GFN1-xTB (tight binding) gives Ga₆N₅As (#156) a volume of the unit cell (Z = 1) of 175.8 Å³.
r2SCAN gives Pd₃AuB (#38) a unit-cell volume of 141.8 Å³ and a number of formula units Z of 2.
r2SCAN+U predicts that Zn₂Cr₇Se₃S₆ (#162) has a unit cell volume of 313.4 Å³, a number of formula units Z of 1 and a volume per atom of 17.41 Å³.
HSE06 gives Ca₂MoO₅ (#5) a unit cell volume (16 atoms) of 242.7 Å³ and a volume per atom of 15.17 Å³.
MACE-MPA-0 (machine-learned potential) gives Ru₂PtNi (#99) a cell volume V (4 atoms) of 54.81 Å³.
LDA gives Li₂TlAs (#225) a unit cell volume of 279.2 Å³ and a number of formula units Z of 4.
r2SCAN predicts that TiMo₇ (#123) has a unit cell volume (Z = 1) of 124.8 Å³.
PBEsol gives LiNbO₃ (lithium niobate) (#63) a unit cell volume of 277.3 Å³, a number of formula units Z of 4 and a volume per atom of 13.86 Å³.